Formula  Symmetry  Theory  Result
Ca4LiNSb2  I-4m2  DFT-r2SCAN  unit cell volume 379.4 Å³; number of atoms in the cell 16; volume per atom 23.71 Å³
Cs4Li2Na2Se3Te  Fmm2  DFT-PBEsol  unit cell volume 1541 Å³; number of atoms in the cell 48
AgAsCa  Pnma  DFT-r2SCAN  unit cell volume (Z = 8) 518.6 Å³
Pb5S3Se3Zn  R3  DFT-PBEsol  unit cell volume (hexagonal axes) 1123 Å³; number of atoms in the cell 36